MgSbF5 (space group P21/c)
functional: HSE06
volume of the unit cell: 395.6 Å³
number of atoms in the cell: 28

Hg2SiTe4 (space group I-4)
functional: r2SCAN+rVV10
volume of the unit cell: 448.7 Å³
number of formula units Z: 2

Rb2WO3(TeO3) (space group P-43m)
functional: r2SCAN
volume of the unit cell (40 atoms): 652.8 Å³
volume per atom: 16.32 Å³

Hf2Sb3Te (space group Pnnm)
functional: r2SCAN+rVV10
volume of the unit cell: 586.1 Å³
number of formula units Z: 4
volume per atom: 24.42 Å³